Computed values

When Ge5SSe2Te2 (Cm, No. 8) is calculated with PBEsol, the volume of the unit cell is 459.3 Å³ and the number of atoms in the cell is 20. We ran HSE06 on Ba2SrIn2As4 (C2/m, No. 12) and found that its volume of the unit cell is 544.8 Å³ and its number of formula units Z is 2. We ran PBE+D3 on ScSI (Pmmn, No. 59) and found that its unit cell volume is 171.5 Å³ and its number of formula units Z is 2. When YTe2 (P4/nmm, No. 129) is calculated with r²SCAN+rVV10, the unit cell volume (Z = 2) is 173.6 Å³. We ran r²SCAN on Fe2NiPtN (P4/mmm, No. 123) and found that its unit-cell volume is 56.35 Å³ and its number of atoms in the cell is 5. We ran MACE-MPA-0+D3(BJ) (machine-learned potential) on ZnAl2SiO6 (P-3m1, No. 164) and found that its unit-cell volume is 101.6 Å³ and its number of formula units Z is 1. We ran PBEsol on monoclinic CoGe (C2/m, No. 12) and found that its volume of the conventional unit cell is 205.2 Å³ and its number of formula units Z is 8. We ran r²SCAN on ZrNb2Si2C5 (R3m, No. 160) and found that its cell volume (hexagonal axes, 30 atoms) is 393.7 Å³.